First-principles data

At the r²SCAN+rVV10 level, NbO$_2$(ClO$_2$) [Pnc2] shows a cell volume of 176.2 Å³ and a number of atoms in the cell of 12.

At the hybrid DFT (HSE06) level, Cs2PtCl6 [Fm-3m] shows a unit-cell volume of 1155 Å³, a number of formula units Z of 4 and a volume per atom of 32.08 Å³.